DFT results

When ThCr2Si2-type BaZn<sub>2</sub>As<sub>2</sub> is calculated with r2SCAN meta-GGA, the elastic constant (C11) is 126 GPa, the elastic constant (C12) is 15.8 GPa, the elastic constant (C13) is 28.5 GPa, the elastic constant (C33) is 95.3 GPa, the elastic constant (C44) is 18.7 GPa and the elastic constant (C66) is 21.7 GPa.
When Ca3 Ge3 Ni1 [C2/m, #12] is calculated with r2SCAN meta-GGA, the elastic constant (C44) is 41.4 GPa, the elastic constant (C55) is 42.2 GPa, the elastic constant (C66) is 35.8 GPa, the elastic constant (C15) is -6.7 GPa, the elastic constant (C25) is 5.5 GPa and the elastic constant (C35) is -2.6 GPa.
When Mg2 Ni1 [I4/mcm, #140] is calculated with r2SCAN meta-GGA, the elastic constant (C11) is 102 GPa, the elastic constant (C12) is 64.6 GPa, the elastic constant (C13) is 39.5 GPa, the elastic constant (C33) is 118 GPa, the elastic constant (C44) is 34.8 GPa and the elastic constant (C66) is 48.9 GPa.
We ran r2SCAN meta-GGA on Al2 Cu1 O14 P4 [P2<sub>1</sub>/c, #14] and found that its elastic constant (C46) is 12.0 GPa.
When La3 N6 Ta1 Y2 [C2/m, #12] is calculated with r2SCAN meta-GGA, the elastic constant (C46) is 5.4 GPa.
When Al3 La2 Pt4 Zn1 [P-4m2, #115] is calculated with r2SCAN meta-GGA (remark: elastically unstable), the elastic constant (C11) is 134 GPa, the elastic constant (C12) is 104 GPa, the elastic constant (C13) is 117 GPa, the elastic constant (C33) is 145 GPa, the elastic constant (C44) is 34.6 GPa and the elastic constant (C66) is -12.4 GPa.
We ran r2SCAN+rVV10 on GeSCl2 [Pnna] and found that its elastic constant (C11) is 16.5 GPa, its elastic constant (C12) is -0.7 GPa, its elastic constant (C13) is 1.4 GPa, its elastic constant (C22) is 19.3 GPa, its elastic constant (C23) is 8.1 GPa and its elastic constant (C33) is 15.1 GPa.
When Al2 Au8 Ge1 [C2/m, #12] is calculated with r2SCAN meta-GGA, the elastic constant (C11) is 122 GPa, the elastic constant (C12) is 119 GPa, the elastic constant (C13) is 110 GPa, the elastic constant (C22) is 152 GPa, the elastic constant (C23) is 112 GPa and the elastic constant (C33) is 129 GPa.
When Hf1 Ni2 Ta3 [Fmm2, #42] is calculated with r2SCAN meta-GGA, the elastic constant (C44) is 53.7 GPa, the elastic constant (C55) is 68.4 GPa and the elastic constant (C66) is 68.1 GPa.
When Sc3Al4 [Immm] is calculated with r2SCAN meta-GGA, the elastic constant (C11) is 120 GPa, the elastic constant (C12) is 54.5 GPa, the elastic constant (C13) is 39.1 GPa, the elastic constant (C22) is 180 GPa, the elastic constant (C23) is 42.0 GPa and the elastic constant (C33) is 190 GPa.
When C<sub>18</sub>H<sub>12</sub>Dy<sub>2</sub>O<sub>14</sub> [P-1, #2] is calculated with r2SCAN+rVV10, the elastic constant (C11) is 54.3 GPa, the elastic constant (C12) is 28.9 GPa, the elastic constant (C13) is 31.5 GPa, the elastic constant (C22) is 61.7 GPa, the elastic constant (C23) is 31.2 GPa and the elastic constant (C33) is 97.1 GPa.
When Ni5ZnAl2 [Cmmm] is calculated with r2SCAN meta-GGA, the elastic constant (C44) is 121 GPa, the elastic constant (C55) is 140 GPa and the elastic constant (C66) is 144 GPa.
When ordered Mg<sub>0.5</sub>Cd<sub>0.5</sub>Se [Pmc2<sub>1</sub>, #26] is calculated with r2SCAN+rVV10 and r2SCAN, the elastic constant (C11) is 74.1 GPa, the elastic constant (C12) is 44.6 GPa, the elastic constant (C13) is 38.2 GPa, the elastic constant (C22) is 72.7 GPa, the elastic constant (C23) is 37.9 GPa and the elastic constant (C33) is 81.7 GPa.
We ran r2SCAN+rVV10 on Ag2CdSiTeSe3 [Cm] and found that its elastic constant (C44) is 18.2 GPa, its elastic constant (C55) is 15.2 GPa, its elastic constant (C66) is 8.4 GPa, its elastic constant (C15) is 3.0 GPa, its elastic constant (C25) is 3.5 GPa and its elastic constant (C35) is 4.6 GPa.
We ran r2SCAN meta-GGA on Ge1 Ni1 Tm1 [Pnma, #62] and found that its elastic constant (C44) is 83.4 GPa, its elastic constant (C55) is 71.1 GPa and its elastic constant (C66) is 62.0 GPa.
We ran r2SCAN meta-GGA on CsPdF6 [R-3m] and found that its elastic constant (C11) is 32.3 GPa, its elastic constant (C12) is 16.5 GPa, its elastic constant (C13) is 5.9 GPa, its elastic constant (C33) is 34.8 GPa, its elastic constant (C44) is 0.4 GPa and its elastic constant (C14) is -0.6 GPa.
We ran r2SCAN meta-GGA on Mn1 Ru5 Ti4 [P4/mmm, #123] and found that its elastic constant (C11) is 412 GPa, its elastic constant (C12) is 125 GPa, its elastic constant (C13) is 122 GPa, its elastic constant (C33) is 381 GPa, its elastic constant (C44) is 93.4 GPa and its elastic constant (C66) is 98.2 GPa.
We ran r2SCAN meta-GGA on F4 Mg1 Sr1 [Cmc2<sub>1</sub>, #36] and found that its elastic constant (C44) is 19.8 GPa, its elastic constant (C55) is 58.8 GPa and its elastic constant (C66) is 34.7 GPa.
We ran r2SCAN+rVV10 on Cl12 Re1 Te2 [P-1, #2] and found that its elastic constant (C11) is 27.6 GPa, its elastic constant (C12) is 8.1 GPa, its elastic constant (C13) is 8.9 GPa, its elastic constant (C22) is 25.4 GPa, its elastic constant (C23) is 11.2 GPa and its elastic constant (C33) is 25.0 GPa.
When Ba12 Mg1 Sr6 [R-3, #148] is calculated with r2SCAN meta-GGA, the elastic constant (C11) is 18.6 GPa, the elastic constant (C12) is 7.3 GPa, the elastic constant (C13) is 4.3 GPa, the elastic constant (C33) is 14.6 GPa, the elastic constant (C44) is 3.1 GPa and the elastic constant (C14) is -1.8 GPa.
We ran r2SCAN meta-GGA on Co1 Mn1 S3 [P-1, #2] and found that its elastic constant (C45) is -2.9 GPa, its elastic constant (C46) is -2.0 GPa and its elastic constant (C56) is -12.4 GPa.
We ran r2SCAN+rVV10 on C<sub>12</sub>H<sub>12</sub>Eu<sub>2</sub>O<sub>16</sub> [P-1, #2] and found that its elastic constant (C11) is 56.4 GPa, its elastic constant (C12) is 30.0 GPa, its elastic constant (C13) is 37.1 GPa, its elastic constant (C22) is 40.3 GPa, its elastic constant (C23) is 33.6 GPa and its elastic constant (C33) is 105 GPa.
We ran r2SCAN meta-GGA on La2Ni3Rh [R-3m] and found that its elastic constant (C11) is 161 GPa, its elastic constant (C12) is 105 GPa, its elastic constant (C13) is 96.3 GPa, its elastic constant (C33) is 155 GPa, its elastic constant (C44) is 32.3 GPa and its elastic constant (C14) is 7.5 GPa.
We ran r2SCAN meta-GGA on EuNiGe2 [Cmcm] and found that its elastic constant (C44) is 62.1 GPa, its elastic constant (C55) is 43.4 GPa and its elastic constant (C66) is 53.8 GPa.
We ran r2SCAN meta-GGA on S2 Se3 Sn1 Y6 [C2/m, #12] and found that its elastic constant (C46) is -12.0 GPa.
When CuPt-ordered InGaP2 [R3m] is calculated with r2SCAN meta-GGA, the elastic constant (C11) is 137 GPa, the elastic constant (C12) is 45.3 GPa, the elastic constant (C13) is 39.5 GPa, the elastic constant (C33) is 157 GPa, the elastic constant (C44) is 38.1 GPa and the elastic constant (C14) is -12.1 GPa.
When Zr2CuAl [P4/mmm] is calculated with r2SCAN meta-GGA, the elastic constant (C11) is 160 GPa, the elastic constant (C12) is 76.8 GPa, the elastic constant (C13) is 101 GPa, the elastic constant (C33) is 165 GPa, the elastic constant (C44) is 70.4 GPa and the elastic constant (C66) is 56.4 GPa.
When Rh3 Te4 [C2/m, #12] is calculated with r2SCAN meta-GGA, the elastic constant (C46) is 1.3 GPa.
When Ba2ZnSbN [P21/m] is calculated with r2SCAN+rVV10, the elastic constant (C46) is -0.7 GPa.
We ran r2SCAN+rVV10 on C<sub>4</sub>H<sub>6</sub>O<sub>2</sub>N<sub>2</sub> [P2<sub>1</sub>/c, #14] and found that its elastic constant (C46) is 1.9 GPa.
When CaAg2Sn [Pmmn] is calculated with r2SCAN meta-GGA, the elastic constant (C44) is 16.3 GPa, the elastic constant (C55) is 32.4 GPa and the elastic constant (C66) is 30.8 GPa.
We ran r2SCAN meta-GGA on Mn1 Sn4 [I4/mmm, #139] and found that its elastic constant (C11) is 87.7 GPa, its elastic constant (C12) is 42.3 GPa, its elastic constant (C13) is 32.8 GPa, its elastic constant (C33) is 96.1 GPa, its elastic constant (C44) is 20.1 GPa and its elastic constant (C66) is 35.6 GPa.